DFT results

[r2SCAN with HSE06 band edges] chalcopyrite CuBS2, V_Cu, defect formation energy minimized over growth conditions: formation energy E_f of the defect with charge 0 for a Fermi level at the top of the valence band = 0.79 eV, formation energy E_f of the defect with charge -1 for a Fermi level at the top of the valence band = 0.92 eV
[r2SCAN with HSE06 band edges] ordoñezite (ZnSb2O6), V_O, 4f site at (0.31, 0.31, 0), at the chemical potential limit giving the lowest defect formation energy: formation energy E_f of the defect with charge +2 for a Fermi level at the top of the valence band = -2.61 eV
[r2SCAN with HSE06 band edges] CdGeP2 chalcopyrite, V_Cd, defect formation energy minimized over growth conditions: formation energy E_f of the defect with charge +2 for a Fermi level at the top of the valence band = 1.86 eV, formation energy E_f of the defect with charge +1 for a Fermi level at the top of the valence band = 2.15 eV, formation energy E_f of the defect with charge -1 for a Fermi level at the top of the valence band = 2.95 eV, formation energy E_f of the defect with charge -2 for a Fermi level at the top of the valence band = 3.18 eV
[r2SCAN with HSE06 band edges] delafossite CuRhO2, Rh_i, defect formation energy minimized over growth conditions: formation energy E_f of the defect with charge +2 for a Fermi level at the top of the valence band = 1.98 eV, formation energy E_f of the defect with charge +1 for a Fermi level at the top of the valence band = 2.47 eV, formation energy E_f of the defect with charge 0 for a Fermi level at the top of the valence band = 3.58 eV
[r2SCAN with HSE06 band edges] tetragonal Mg2ZnN2 (I4/mmm), Al_Zn, in equilibrium with the host's decomposition products: formation energy E_f of the defect with charge +1 for a Fermi level at the top of the valence band = 1.55 eV, formation energy E_f of the defect with charge 0 for a Fermi level at the top of the valence band = 2.45 eV, formation energy E_f of the defect with charge -1 for a Fermi level at the top of the valence band = 3.86 eV
[r2SCAN+rVV10 with HSE06 band edges] MgCdTe2 (R3m), Mg vacancy, in the growth that favours it most: formation energy E_f of the defect with charge +2 for a Fermi level at the top of the valence band = 1.60 eV, formation energy E_f of the defect with charge 0 for a Fermi level at the top of the valence band = 2.36 eV, formation energy E_f of the defect with charge -1 for a Fermi level at the top of the valence band = 2.55 eV, formation energy E_f of the defect with charge -2 for a Fermi level at the top of the valence band = 3.60 eV
[r2SCAN with HSE06 band edges] rhombohedral YIrF6 (R-3), V_F, defect formation energy minimized over growth conditions: formation energy E_f of the defect with charge +1 for a Fermi level at the top of the valence band = 1.90 eV, formation energy E_f of the defect with charge 0 for a Fermi level at the top of the valence band = 2.87 eV, formation energy E_f of the defect with charge -1 for a Fermi level at the top of the valence band = 5.15 eV
[r2SCAN+rVV10 with HSE06 band edges] monoclinic ZnSnSbAs (Cc), Mn_Sn, defect formation energy minimized over growth conditions (remark: further charges may be stable): formation energy E_f of the defect with charge -2 for a Fermi level at the top of the valence band = 1.43 eV
[r2SCAN with HSE06 band edges] scrutinyite-type SnO2, Ga_Sn, defect formation energy minimized over growth conditions (remark: further charges may be stable): formation energy E_f of the defect with charge 0 for a Fermi level at the top of the valence band = 2.06 eV, formation energy E_f of the defect with charge -1 for a Fermi level at the top of the valence band = 3.43 eV
[r2SCAN with HSE06 band edges] BaAl2Sb2O7 (R32), Si on Al's site, in the growth that favours it most: formation energy E_f of the defect with charge +1 for a Fermi level at the top of the valence band = -2.00 eV, formation energy E_f of the defect with charge -1 for a Fermi level at the top of the valence band = 5.59 eV
[r2SCAN+rVV10 with HSE06 band edges] trigonal AgScP2S6 (P-31c), O_S, defect formation energy minimized over growth conditions (remark: further charges may be stable): formation energy E_f of the defect with charge 0 for a Fermi level at the top of the valence band = 0.62 eV, formation energy E_f of the defect with charge -2 for a Fermi level at the top of the valence band = 6.45 eV
[r2SCAN with HSE06 band edges] monoclinic Rb2Na3ReO6 (C2/m), Pr_Na, 4h position, fractional coordinates 0, 0.17, 0.5, optimal growth conditions for forming this defect (remark: further charges may be stable): formation energy E_f of the defect with charge +2 for a Fermi level at the top of the valence band = -4.90 eV, formation energy E_f of the defect with charge +1 for a Fermi level at the top of the valence band = -2.76 eV
[r2SCAN with HSE06 band edges] rhombohedral In2(CN2)3 (R-3c), P_N, in equilibrium with the host's decomposition products (remark: further charges may be stable): formation energy E_f of the defect with charge +3 for a Fermi level at the top of the valence band = 1.45 eV, formation energy E_f of the defect with charge +2 for a Fermi level at the top of the valence band = 1.62 eV, formation energy E_f of the defect with charge +1 for a Fermi level at the top of the valence band = 2.35 eV, formation energy E_f of the defect with charge 0 for a Fermi level at the top of the valence band = 3.37 eV, formation energy E_f of the defect with charge -1 for a Fermi level at the top of the valence band = 7.03 eV
[r2SCAN with HSE06 band edges] rhombohedral Ag2Ta4O11 (R-3c), Ag_Ta, 6b (0, 0, 0), μ_i set by the competing phases the host would decompose into: formation energy E_f of the defect with charge -3 for a Fermi level at the top of the valence band = 8.17 eV, formation energy E_f of the defect with charge -4 for a Fermi level at the top of the valence band = 10.30 eV